With DFT (r2SCAN), we obtain for Zr2CoNi (P-1, triclinic) a permittivity at 633 nm (ε1) of -1.8 and a permittivity at 633 nm (ε2) of 24. With DFT (r2SCAN), we obtain for CsNaGe2 (P21/c) an electron density of states mass of 0.83 m_e, an effective density of conduction states at 300 K of 1.9e+19 per cm³, a distance to the next conduction band of 0.10 eV, a hole mass of 1.6 m_e, a hole density of states mass of 2.2 m_e and an effective density of valence states at 300 K of 8.3e+19 per cm³. With r2SCAN+rVV10 with HSE06 band edges, we obtain for VS4(11-1) (C2/c)/CsO(011) (Immm) a valence offset (film less substrate) of -0.608 eV and a conduction offset (film less substrate) of -2.28 eV. Calculations on Sr2RhPdGa4 (Amm2, orthorhombic) with DFT (r2SCAN) yield a mean Bader basin volume (Sr) of 19.8 Å³, a mean Bader basin volume (Rh) of 23.1 Å³, a mean Bader basin volume (Pd) of 23.1 Å³ and a mean Bader basin volume (Ga) of 21.6 Å³. Calculations on KRuF6 (R-3m) with DFT (r2SCAN) yield a Neel temperature of 7.7 K, a mean field temperature of 11 K, a Curie Weiss temperature of -11 K, a magnon bandwidth of 1.9 meV and a fastest magnon speed of 0.85 km/s. Calculations on SrRh2Cu (R3m) with DFT (r2SCAN) yield an absorption of a small sphere in water (400 to 700 nm) of 12 μm²/μm³ and an absorption of a small sphere in water (700 to 1350 nm) of 4.4 μm²/μm³. Calculations on Ti on Tm's site in Tm2Ti2O7 (Fd-3m) with r2SCAN with HSE06 band edges (remark: further charges may be stable; 4f levels left out) yield a transition level above valence band (+1/0) of 3.44 eV, a transition level below conduction band (+1/0) of 0.97 eV, a transition level above valence band (0/-3) of 3.65 eV and a transition level below conduction band (0/-3) of 0.76 eV. Calculations on FrLi2As (Pmmn, orthorhombic) with r2SCAN+rVV10 yield an electron effective mass of 0.20 electron masses. Calculations on Ba2ZrS2Te2 (I4/mmm, tetragonal) (under uniaxial strain of +1.5% in the [001] direction) with SevenNet-0 (machine-learned potential) yield an energy relative to the unstrained cell of 0.869 meV/atom and a uniaxial stress, positive in tension of 0.556 GPa. Calculations on the vanadium 2p3/2 core state in BiMnVO5 (P-1, triclinic) with r2SCAN+U yield a binding energy from the valence band top of 517.68 eV. With DFT (r2SCAN), we obtain for ScMg2Pd5 (I4/mmm, tetragonal) a field gradient Vzz (Sc) of -0.91 ×10²¹ V/m², a field gradient's asymmetry (Sc) of 0.00, a quadrupole coupling size (Sc) of 4.86 MHz, a highest NQR line (Sc) of 1.04 MHz, a field gradient Vzz (Mg) of -0.48 ×10²¹ V/m² and a field gradient's asymmetry (Mg) of 0.00. Calculations on NaInS2 (P-3m1, trigonal) with PET-OMat-S (machine-learned potential) yield a shear modulus (Hill average) of 24.08 GPa, a Young's modulus (Hill average) of 61.14 GPa, an elastic constant C11 of 96.12 GPa, an elastic constant C12 of 37.51 GPa, an elastic constant C13 of 14.43 GPa and an elastic constant C33 of 79.73 GPa.